Calculated properties

Within r2SCAN, Ta12Sn3Sb (Pmmm) is found to have a reflectance (450 nm) of 52 %, a reflectance (550 nm) of 54 %, a reflectance (633 nm) of 56 % and a reflectance (650 nm) of 57 %.